{"compound": "LuSI", "space_group": "Pmmn", "method": "r²SCAN+rVV10", "formation energy [eV/atom]": -2.00}